Simulation summary

According to DFT (PBEsol), beryllium selenide (BeSe$_{2}$) (C2/m) has an average distance from the Be site to its 6 nearest neighbors of 2.416 Å.